Simulation summary

tetragonal thorium boride (ThB₄) (P4/mbm) was studied in r2SCAN, where its distance to the convex hull equals 0.0 meV/atom, its E_coh equals 6.79 eV per atom, its DOS at EF equals 0.21 per eV per atom, its band-structure Sommerfeld coefficient γ_band equals 2.45 mJ/(mol K²), its crystallographic density Dx equals 8.42 g/cm³ and its spin-orbit-corrected formation energy per atom equals -0.646 eV per atom. Experiment gives ThB4 (P4/mbm) a cohesive energy of 6.38 eV per atom (tetragonal, atomization energy from thermochemical data at 298 K), a density of 8.45 g/cm³ (tetragonal) and a formation enthalpy of -217.6 kJ/mol (tetragonal, 298 K).
Within r2SCAN+rVV10, Au2SeS (Cm) is found to have a CV at 50 K of 39.6 J/(mol K), a CV at 100 K of 64.0 J/(mol K), a CV at 200 K of 86.4 J/(mol K), a CV at 298 K of 93.2 J/(mol K), a CV at 600 K of 98.0 J/(mol K) and a CV at 1000 K of 99.2 J/(mol K).